Calculated properties

r2SCAN+rVV10 run on In₉Ba₁₉N₉ [C2/m] finished: bulk resistivity times mean free path along the axis where the product is largest = 540 ×10⁻¹⁶ Ω m²
r2SCAN meta-GGA run on Ni₂FeLa [P6₃/mmc] finished: bulk resistivity times mean free path along the axis where the product is largest = 66.7 ×10⁻¹⁶ Ω m²
r2SCAN+U run on FeMg₃O₆ [R3̄] finished: bulk resistivity times mean free path along the axis where the product is largest = 47.8 ×10⁻¹⁶ Ω m², degree of transport spin polarisation = -100 %
r2SCAN meta-GGA run on Nb3Rh2Au [P4/mmm] finished: bulk resistivity times mean free path along the axis where the product is largest = 10.3 ×10⁻¹⁶ Ω m²